DFT (r2SCAN) predicts that B2Ta5W4(010) (space group Cmmm) has a surface energy of 3.46 J/m2.
DFT (r2SCAN) gives the (0001) surface of KYO2 (space group R-3m) (ending in half a plane of K over O, from the bulk band edges) (remark: The ionisation energy lies outside the usual range, so it may be wrong) a surface ionization energy of 1.58 eV.